Calculated properties

a-Ta$_{0.6}$Ba$_{0.4}$O$_{1.9}$ on top of GaN by r²SCAN with hybrid band edges (remark: a learned potential made the glass) => VBO (GaN − Ta$_{0.6}$Ba$_{0.4}$O$_{1.9}$) 1.325 eV
a-HfO$_2$ with a FeGa metal gate by r²SCAN with HSE06 band edges (remark: a learned potential made the glass; doubtful) => Schottky barrier height for holes 3.89 eV